DFT results

compound & symmetry & method & result \\
\hline
Y2CrPt3Si4 & P-4m2 & r2SCAN+rVV10 & unit cell volume (Z = 1) 169.2 Å³ \\
Na$_2$YBiO$_4$ & P2/m & vdW-DF2 & unit cell volume (8 atoms) 122.8 Å³ \\
BaSn$_2$ & P-3m1 & r2SCAN+rVV10 & unit cell volume (Z = 1) 105.7 Å³ \\
CuPb$_2$As$_3$ & Cc & PBEsol & unit cell volume (Z = 4) 648.5 Å³ \\
HgGa$_2$Se$_2$Te$_2$ & C2 & LDA & unit cell volume (Z = 2) 388.2 Å³ \\
Cu$_2$HgGeS$_2$Te$_2$ & Fmm2 & HSE06 & unit cell volume 781.6 Å³; number of atoms in the cell 32 \\
BaPu(BO$_3$)$_2$ & R-3 & r2SCAN & unit cell volume (hexagonal axes) 429.9 Å³; number of atoms in the cell 30 \\
Ir2IBr5 & P1 & rev-vdW-DF2 & unit cell volume 225.6 Å³; number of formula units Z 1 \\
CaHg2B6O12 & P-1 & HSE06 & unit cell volume (Z = 1) 264.4 Å³; volume per atom 12.59 Å³ \\
KRbSrCd2S4 & Cm & PBEsol & unit cell volume (18 atoms) 492.2 Å³ \\
TaZrMoP$_3$ & R3 & TM & unit cell volume (hexagonal axes) 286.1 Å³; number of atoms in the cell 18 \\
NiB & Cmcm & PBEsol & unit cell volume (8 atoms) 62.72 Å³; volume per atom 7.840 Å³ \\
V$_2$Ga & Fmmm & r2SCAN & unit cell volume (Z = 4) 164.7 Å³ \\
ZnN$_2$F$_2$ & C2/m & rVV10 & unit cell volume (Z = 2) 141.1 Å³; volume per atom 14.11 Å³ \\
Zn$_2$V$_4$O$_9$ & P-1 & r2SCAN+U & unit cell volume 302.1 Å³; number of atoms in the cell 30; volume per atom 10.07 Å³ \\
MgSn$_2$Zn$_3$O$_6$ & P4mm & rev-vdW-DF2 & unit cell volume 187.2 Å³; number of formula units Z 1 \\
Cu$_2$MgCl$_4$ & C2 & BEEF-vdW & unit cell volume (14 atoms) 335.4 Å³; volume per atom 23.95 Å³ \\
Ga2Ge7 & P-3m1 & r2SCAN & unit cell volume 1593 Å³; number of atoms in the cell 72 \\
HfZrSiN$_3$ & I4mm & PET-OMAD-S (machine-learned potential) & unit cell volume 126.7 Å³; number of atoms in the cell 12 \\
KLaZr$_2$O$_6$ & P4/mmm & optB88-vdW & unit cell volume 142.7 Å³; number of formula units Z 1; volume per atom 14.27 Å³ \\
In$_5$Ga$_3$Te$_4$Se$_4$ & P3m1 & HSE06+D3 & unit cell volume 493.7 Å³; number of atoms in the cell 16; volume per atom 30.86 Å³ \\
La6GeS4 & Cmcm & r2SCAN+rVV10 & unit cell volume 1203 Å³; number of atoms in the cell 44 \\
SrNiGaGe$_2$ & I4mm & HSE06 & unit cell volume 191.1 Å³; number of atoms in the cell 10; volume per atom 19.11 Å³ \\
HfTiMoPt & P4mm & PBEsol & unit cell volume (4 atoms) 65.88 Å³ \\